Calculated properties

Within PET-OMAD-S (machine-learned potential), Pb3S2Se (P-3m1) is found to have a lowest optical-branch frequency at the BZ center (negative for an imaginary mode) of 42.50 cm^-1, a mean linear expansion coefficient α at 300 K of 23.17 ×10⁻⁶ K⁻¹, a linear thermal expansion coefficient perpendicular to the c axis at 300 K of 12.37 ×10⁻⁶ K⁻¹, a linear thermal expansion coefficient parallel to the c axis at 300 K of 44.76 ×10⁻⁶ K⁻¹, a thermodynamic Grüneisen parameter γth at 300 K of 2.348 and a molar heat capacity at constant pressure and 300 K of 153.48 J/(mol K).
Au3NbSe2Te2 (Cmm2) was studied in GGA-PBEsol, where its lowest optical-branch frequency at the BZ center (negative for an imaginary mode) equals 36.65 cm^-1, its mean linear expansion coefficient α at 300 K equals 8.692 ×10⁻⁶ K⁻¹, its thermodynamic Grüneisen parameter γth at 300 K equals 0.637, its molar heat capacity at constant pressure and 300 K equals 193.04 J/(mol K) and its entropy at 298.15 K equals 348.16 J/(mol K).
As measured, BaF2 (Fm-3m) has a Grüneisen parameter of 1.8, a heat capacity of 71.1 J/(mol K) (300.7 K) and a standard entropy of 96.4 J/(mol K) (298 K). cubic BaF2 (Fm-3m) (started as fluorite) was studied in GGA-PBEsol, where its lowest optical-branch frequency at the BZ center (negative for an imaginary mode) equals 182.1 cm^-1, its mean linear expansion coefficient α at 300 K equals 18.08 ×10⁻⁶ K⁻¹, its thermodynamic Grüneisen parameter γth at 300 K equals 1.696, its molar heat capacity at constant pressure and 300 K equals 71.64 J/(mol K) and its entropy at 298.15 K equals 95.43 J/(mol K).
Within GGA-PBEsol, CrVO4-type TlPO4 is found to have a lowest optical-branch frequency at the BZ center (negative for an imaginary mode) of 26.51 cm^-1, a mean linear expansion coefficient α at 300 K of 5.161 ×10⁻⁶ K⁻¹, a thermodynamic Grüneisen parameter γth at 300 K of 0.461, a molar heat capacity at constant pressure and 300 K of 105.06 J/(mol K) and an entropy at 298.15 K of 124.50 J/(mol K).
Within GGA-PBEsol, GaAlAsSb (Pmm2) is found to have a lowest optical-branch frequency at the BZ center (negative for an imaginary mode) of 62.63 cm^-1, a mean linear expansion coefficient α at 300 K of 5.044 ×10⁻⁶ K⁻¹, a thermodynamic Grüneisen parameter γth at 300 K of 0.615, a molar heat capacity at constant pressure and 300 K of 92.36 J/(mol K) and an entropy at 298.15 K of 134.16 J/(mol K).
InAl4Sb5 (I-4) was studied in GGA-PBEsol, where its lowest optical-branch frequency at the BZ center (negative for an imaginary mode) equals 62.01 cm^-1, its mean linear expansion coefficient α at 300 K equals 3.913 ×10⁻⁶ K⁻¹, its thermodynamic Grüneisen parameter γth at 300 K equals 0.477, its molar heat capacity at constant pressure and 300 K equals 231.1 J/(mol K) and its entropy at 298.15 K equals 354.4 J/(mol K).
Experiment gives SrO (Fm-3m) a linear thermal expansion coefficient of 13.9 10⁻⁶/K (293 to 1473 K), a linear thermal expansion coefficient of 13.7 10⁻⁶/K and a heat capacity of 44.5 J/(mol K) (298.15 K). Experiment gives SrO (cubic, Fm-3m) a linear thermal expansion coefficient of 13.53 10⁻⁶/K (298 to 1273 K). Experiment gives SrO (rock salt, Fm-3m) a Grüneisen parameter of 1.733 (296 K, thermodynamic, from expansion, bulk modulus and heat capacity). Within GGA-PBEsol, SrO (P63/mmc) (initially wurtzite) is found to have a lowest optical-branch frequency at the BZ center (negative for an imaginary mode) of 124.8 cm^-1, a mean linear expansion coefficient α at 300 K of 10.05 ×10⁻⁶ K⁻¹, a linear thermal expansion coefficient perpendicular to the c axis at 300 K of 8.147 ×10⁻⁶ K⁻¹, a linear thermal expansion coefficient parallel to the c axis at 300 K of 13.86 ×10⁻⁶ K⁻¹, a thermodynamic Grüneisen parameter γth at 300 K of 1.229 and a molar heat capacity at constant pressure and 300 K of 44.86 J/(mol K).
MgZrIrIn (F-43m) was studied in PET-OMAD-S (machine-learned potential), where its lowest optical-branch frequency at the BZ center (negative for an imaginary mode) equals 123.7 cm^-1, its mean linear expansion coefficient α at 300 K equals 11.11 ×10⁻⁶ K⁻¹, its thermodynamic Grüneisen parameter γth at 300 K equals 2.058, its molar heat capacity at constant pressure and 300 K equals 95.60 J/(mol K) and its entropy at 298.15 K equals 140.64 J/(mol K).
Measurements on CoB (B27, Pnma) find a heat capacity of 34.6 J/(mol K) (298 K) and a standard entropy of 30.5 J/(mol K) (298 K). CoB (P63/mmc) was studied in r²SCAN, where its lowest optical-branch frequency at the BZ center (negative for an imaginary mode) equals 277.9 cm^-1, its mean linear expansion coefficient α at 300 K equals 6.592 ×10⁻⁶ K⁻¹, its thermodynamic Grüneisen parameter γth at 300 K equals 1.599, its molar heat capacity at constant pressure and 300 K equals 36.26 J/(mol K) and its entropy at 298.15 K equals 29.88 J/(mol K).
Al2BAs3 (I-4m2) was studied in GGA-PBEsol, where its lowest optical-branch frequency at the BZ center (negative for an imaginary mode) equals 80.51 cm^-1, its mean linear expansion coefficient α at 300 K equals 4.524 ×10⁻⁶ K⁻¹, its thermodynamic Grüneisen parameter γth at 300 K equals 0.650, its molar heat capacity at constant pressure and 300 K equals 126.96 J/(mol K) and its entropy at 298.15 K equals 147.90 J/(mol K).
Experimentally, CaSnO3 (Pnma) has a standard entropy of 83.7 J/(mol K) (298 K). CaSnO3 (Cmcm) was studied in PET-OMAD-S (machine-learned potential), where its lowest optical-branch frequency at the BZ center (negative for an imaginary mode) equals 87.36 cm^-1, its mean linear expansion coefficient α at 300 K equals 9.434 ×10⁻⁶ K⁻¹, its thermodynamic Grüneisen parameter γth at 300 K equals 1.434, its molar heat capacity at constant pressure and 300 K equals 100.70 J/(mol K) and its entropy at 298.15 K equals 97.75 J/(mol K).
Within GGA-PBEsol, GaAl2P2As (Imm2) is found to have a lowest optical-branch frequency at the BZ center (negative for an imaginary mode) of 89.22 cm^-1, a mean linear expansion coefficient α at 300 K of 3.395 ×10⁻⁶ K⁻¹, a thermodynamic Grüneisen parameter γth at 300 K of 0.488, a molar heat capacity at constant pressure and 300 K of 129.36 J/(mol K) and an entropy at 298.15 K of 152.64 J/(mol K).